Computed values

Task: estimate the r2SCAN result for double perovskite Ca2TiSiO6 (remark: has imaginary modes).
Answer: electronic permittivity 4.61, refractive index 2.15, birefringence 0.000, reflectance below the gap 0.133, electronic polarisability 13.3 Å³ per formula unit and highest polar longitudinal frequency 879 cm-1